With HSE06 + spin-orbit coupling, we obtain for holes in Mo3Te2S4 (P3m1) a Seebeck coefficient at 300 K and a carrier concentration of 1e+18 cm⁻³ of 4 uV/K, a Seebeck coefficient at 300 K and a carrier concentration of 1e+19 cm⁻³ of 4 uV/K, a Seebeck coefficient at 300 K and a carrier concentration of 1e+20 cm⁻³ of 2 uV/K and a Seebeck coefficient at 300 K and a carrier concentration of 1e+21 cm⁻³ of 10 uV/K.

Calculations on electrons in Ba2OP2Zn2 (C2/m, No. 12) with r2SCAN + spin-orbit coupling yield a Seebeck coefficient at 300 K and a carrier concentration of 1e+18 cm⁻³ of -384 uV/K, a Seebeck coefficient at 300 K and a carrier concentration of 1e+19 cm⁻³ of -195 uV/K and a Seebeck coefficient at 300 K and a carrier concentration of 1e+20 cm⁻³ of -60 uV/K.

With r2SCAN + spin-orbit coupling, we obtain for holes in KP3Zn4 (R-3m, No. 166) (remark: The undoped crystal's own electrons and holes change the coefficient by 10 μV/K or more up to 10¹⁸ per cm³ at 600 K and up to 10¹⁹ at 900 K, and the second set's often at heavier doping and lower temperature too. Those values, of which some even have their sign reversed, hang on the gap, and on giving electrons and holes the same relaxation time. r2SCAN usually makes a gap too narrow. HSE06 gives these bands a gap of 1.17 eV) a Seebeck coefficient at 300 K and a carrier concentration of 1e+18 cm⁻³ of 504 uV/K, a Seebeck coefficient at 300 K and a carrier concentration of 1e+19 cm⁻³ of 310 uV/K, a Seebeck coefficient at 300 K and a carrier concentration of 1e+20 cm⁻³ of 136 uV/K and a Seebeck coefficient at 300 K and a carrier concentration of 1e+21 cm⁻³ of 23 uV/K.

Calculations on electrons in h-MgO with HSE06 + spin-orbit coupling yield a Seebeck coefficient at 300 K and a carrier concentration of 1e+18 cm⁻³ of -368 uV/K, a Seebeck coefficient at 300 K and a carrier concentration of 1e+19 cm⁻³ of -181 uV/K and a Seebeck coefficient at 300 K and a carrier concentration of 1e+20 cm⁻³ of -53 uV/K.

Calculations on holes in 1T-PtS2 (P-3m1) with r2SCAN + spin-orbit coupling (remark: The undoped crystal's own electrons and holes change the coefficient by 10 μV/K or more up to 10¹⁸ per cm³ at 600 K and up to 10¹⁹ at 900 K, and the second set's often at heavier doping and lower temperature too. Those values, of which some even have their sign reversed, hang on the gap, and on giving electrons and holes the same relaxation time. r2SCAN usually makes a gap too narrow. HSE06 gives these bands a gap of 1.29 eV) yield a Seebeck coefficient at 300 K and a carrier concentration of 1e+18 cm⁻³ of 641 uV/K, a Seebeck coefficient at 300 K and a carrier concentration of 1e+19 cm⁻³ of 443 uV/K, a Seebeck coefficient at 300 K and a carrier concentration of 1e+20 cm⁻³ of 247 uV/K and a Seebeck coefficient at 300 K and a carrier concentration of 1e+21 cm⁻³ of 73 uV/K.

Calculations on holes in GeLi4O4 (Cmcm, No. 63) with r2SCAN + spin-orbit coupling yield a Seebeck coefficient at 300 K and a carrier concentration of 1e+18 cm⁻³ of 732 uV/K, a Seebeck coefficient at 300 K and a carrier concentration of 1e+19 cm⁻³ of 534 uV/K, a Seebeck coefficient at 300 K and a carrier concentration of 1e+20 cm⁻³ of 341 uV/K and a Seebeck coefficient at 300 K and a carrier concentration of 1e+21 cm⁻³ of 175 uV/K.

Calculations on holes in alpha-FeP4 (P21/c) with r2SCAN + spin-orbit coupling (remark: The undoped crystal's own electrons and holes change the coefficient by 10 μV/K or more up to 10¹⁸ per cm³ at 900 K, and the second set's often at heavier doping and lower temperature too. Those values hang on the gap, and on giving electrons and holes the same relaxation time. r2SCAN usually makes a gap too narrow) yield a Seebeck coefficient at 300 K and a carrier concentration of 1e+18 cm⁻³ of 586 uV/K, a Seebeck coefficient at 300 K and a carrier concentration of 1e+19 cm⁻³ of 389 uV/K, a Seebeck coefficient at 300 K and a carrier concentration of 1e+20 cm⁻³ of 204 uV/K and a Seebeck coefficient at 300 K and a carrier concentration of 1e+21 cm⁻³ of 83 uV/K.

Calculations on holes in KPSe5Ti (C2/m, No. 12) with HSE06 + spin-orbit coupling yield a Seebeck coefficient at 300 K and a carrier concentration of 1e+18 cm⁻³ of 624 uV/K, a Seebeck coefficient at 300 K and a carrier concentration of 1e+19 cm⁻³ of 426 uV/K, a Seebeck coefficient at 300 K and a carrier concentration of 1e+20 cm⁻³ of 235 uV/K and a Seebeck coefficient at 300 K and a carrier concentration of 1e+21 cm⁻³ of 75 uV/K.

With r2SCAN + spin-orbit coupling, we obtain for electrons in BaGeO3 (P212121) a Seebeck coefficient at 300 K and a carrier concentration of 1e+18 cm⁻³ of -385 uV/K, a Seebeck coefficient at 300 K and a carrier concentration of 1e+19 cm⁻³ of -196 uV/K and a Seebeck coefficient at 300 K and a carrier concentration of 1e+20 cm⁻³ of -60 uV/K.

With HSE06 + spin-orbit coupling, we obtain for holes in YRh3C (Pm-3m) a Seebeck coefficient at 300 K and a carrier concentration of 1e+18 cm⁻³ of -10 uV/K, a Seebeck coefficient at 300 K and a carrier concentration of 1e+19 cm⁻³ of -10 uV/K, a Seebeck coefficient at 300 K and a carrier concentration of 1e+20 cm⁻³ of -9 uV/K and a Seebeck coefficient at 300 K and a carrier concentration of 1e+21 cm⁻³ of 22 uV/K.

With r2SCAN + spin-orbit coupling, we obtain for electrons in O12Sc4Ti3 (P1, No. 1) a Seebeck coefficient at 300 K and a carrier concentration of 1e+18 cm⁻³ of -672 uV/K, a Seebeck coefficient at 300 K and a carrier concentration of 1e+19 cm⁻³ of -475 uV/K, a Seebeck coefficient at 300 K and a carrier concentration of 1e+20 cm⁻³ of -281 uV/K and a Seebeck coefficient at 300 K and a carrier concentration of 1e+21 cm⁻³ of -110 uV/K.

With r2SCAN + spin-orbit coupling, we obtain for electrons in Br5Sn2Tl (I4/mcm, No. 140) a Seebeck coefficient at 300 K and a carrier concentration of 1e+18 cm⁻³ of -495 uV/K, a Seebeck coefficient at 300 K and a carrier concentration of 1e+19 cm⁻³ of -297 uV/K, a Seebeck coefficient at 300 K and a carrier concentration of 1e+20 cm⁻³ of -108 uV/K and a Seebeck coefficient at 300 K and a carrier concentration of 1e+21 cm⁻³ of -42 uV/K.

Calculations on holes in LaAsO3 (P21/m) with r2SCAN + spin-orbit coupling yield a Seebeck coefficient at 300 K and a carrier concentration of 1e+18 cm⁻³ of 602 uV/K, a Seebeck coefficient at 300 K and a carrier concentration of 1e+19 cm⁻³ of 404 uV/K, a Seebeck coefficient at 300 K and a carrier concentration of 1e+20 cm⁻³ of 213 uV/K and a Seebeck coefficient at 300 K and a carrier concentration of 1e+21 cm⁻³ of 81 uV/K.

Calculations on electrons in B4F2O6Sr (P-1, No. 2) with r2SCAN + spin-orbit coupling yield a Seebeck coefficient at 300 K and a carrier concentration of 1e+18 cm⁻³ of -438 uV/K, a Seebeck coefficient at 300 K and a carrier concentration of 1e+19 cm⁻³ of -245 uV/K and a Seebeck coefficient at 300 K and a carrier concentration of 1e+20 cm⁻³ of -86 uV/K.

With r2SCAN + spin-orbit coupling, we obtain for electrons in O8Sr3Ta2 (R-3m, No. 166) a Seebeck coefficient at 300 K and a carrier concentration of 1e+18 cm⁻³ of -389 uV/K, a Seebeck coefficient at 300 K and a carrier concentration of 1e+19 cm⁻³ of -200 uV/K and a Seebeck coefficient at 300 K and a carrier concentration of 1e+20 cm⁻³ of -62 uV/K.

Calculations on electrons in NbIrS4 (Pmn21) with HSE06 + spin-orbit coupling yield a Seebeck coefficient at 300 K and a carrier concentration of 1e+18 cm⁻³ of -628 uV/K, a Seebeck coefficient at 300 K and a carrier concentration of 1e+19 cm⁻³ of -430 uV/K, a Seebeck coefficient at 300 K and a carrier concentration of 1e+20 cm⁻³ of -234 uV/K and a Seebeck coefficient at 300 K and a carrier concentration of 1e+21 cm⁻³ of -58 uV/K.